{"compound": "As3 Bi1 Ga4", "space_group": "Pmm2, #25", "method": "DFT-r2SCAN", "unit cell volume [Å³]": 198.6, "number of formula units Z": 1, "volume per atom [Å³]": 24.83}